Simulation summary

Task: estimate the DFT-r2SCAN result for a (001) slab of monoclinic Rh1 Zn13 [C2/m] (terminated by Zn over 2 Zn).
Answer: WF 4.2 eV

Task: estimate the DFT-HSE06 result for tetragonal Bi1 Ga1 Ni2 Zr2 [I-42d].
Answer: computed E_gap 0.6 eV